First-principles data

r2SCAN+rVV10 shifted to the HSE06 gap run on Cl6CuPb2 (P2_1/c) finished: theoretical offset of the absorption onset above the band gap = 0.06 eV, photon energy hν at the 10 per micron onset of direct absorption = 3.73 eV, 589 nm absorption coefficient due to k-conserving transitions = 0.00 per μm, ideal solar conversion efficiency of a 0.5 micron thick PV cell without phonon-assisted absorption = 5.5 %
r2SCAN shifted to the HSE06 gap run on BiHfZrO6 (Cmm2) finished: theoretical offset of the absorption onset above the band gap = 0.36 eV, photon energy hν at the 10 per micron onset of direct absorption = 3.41 eV, 589 nm absorption coefficient due to k-conserving transitions = 3.7 per μm, ideal solar conversion efficiency of a 0.5 micron thick PV cell without phonon-assisted absorption = 18.6 %
r2SCAN+rVV10 shifted to the HSE06 gap run on AgNpRbTe3 (Cmcm) finished: theoretical offset of the absorption onset above the band gap = 0.27 eV, photon energy hν at the 10 per micron onset of direct absorption = 1.73 eV, 589 nm absorption coefficient due to k-conserving transitions = 18 per μm, ideal solar conversion efficiency of a 0.5 micron thick PV cell without phonon-assisted absorption = 25.1 %
r2SCAN shifted to the HSE06 gap+SOC run on CaI6Pb2 (R-3m) finished: theoretical offset of the absorption onset above the band gap = 0.04 eV, photon energy hν at the 10 per micron onset of direct absorption = 2.76 eV, 589 nm absorption coefficient due to k-conserving transitions = 0.00 per μm, ideal solar conversion efficiency of a 0.5 micron thick PV cell without phonon-assisted absorption = 17.5 %